Within OFR2, MnAu₂ (I4/mmm) is found to have a cell volume of 97.06 Å³ and a number of formula units Z of 2.

Cd₃Se₂Te (P3m1) was studied in PBEsol, where its cell volume (6 atoms) equals 180.3 Å³.